Computed values

r2SCAN+rVV10 with HSE06 band edges predicts that the cubic BAs(110)/trigonal BaMg2Bi2(0001) interface has a conduction band offset of BAs with respect to BaMg2Bi2 of 0.67 eV. r2SCAN+rVV10 with HSE06 band edges predicts that the zinc-blende AlSb(100)/cubic GaSb(100) interface, fit 2 (remark: this method missed its lab check) has a conduction band offset of AlSb with respect to GaSb of 0.44 eV. As measured, the interface of GaSb with AlSb has a conduction band offset of 0.5 eV (in size, superlattice, photoemission). r2SCAN+rVV10 with HSE06 band edges predicts that the tetragonal PdS(110)/rhombohedral CuRhO2(10-14) interface has a conduction band offset of PdS with respect to CuRhO2 of -1.45 eV. r2SCAN+rVV10 predicts that the cubic CdS(100)/cubic InP(100) interface, fit 2 (remark: this method missed its lab check) has a conduction band offset of CdS with respect to InP of -0.04 eV. In the lab, the interface of CdS with InP shows a conduction band offset of 0.56 eV (InP's edge is the higher). r2SCAN+rVV10 with HSE06 band edges predicts that the rhombohedral GeTe(11-20)/tetragonal InGaAs2(100) [zincblende (110)] interface has a conduction band offset of GeTe with respect to InGaAs2 of 0.78 eV. r2SCAN+rVV10 predicts that I-42d ZnSnSb2(101) on I-42d AgAlTe2(101), fit 2 (remark: this method missed its lab check) has a conduction band offset of ZnSnSb2 with respect to AgAlTe2 of -1.07 eV. r2SCAN+rVV10 with HSE06 band edges gives Pnnm In4Se3(010) on Pnma LaAsTe(001) a conduction band offset of In4Se3 with respect to LaAsTe of 0.23 eV. r2SCAN+rVV10 with HSE06 band edges predicts that I-42d CuAlTe2(110) on F-43m CdSe(110) (remark: this method missed its lab check) has a conduction band offset of CuAlTe2 with respect to CdSe of 1.60 eV.